We ran r²SCAN+rVV10 on Si–C–N–H glass (38 at.% Si, 21 at.% C, 12 at.% N and 29 at.% H, 2.510 g/cc) (remark: a learned potential made the glass) and found that its Young's modulus of elasticity is 188.026 GPa, its mean bond length is 1.866 Å, its energy of formation from the elements is -0.185 eV atom⁻¹ and its mean normal stress (positive in compression) is 0.222 GPa.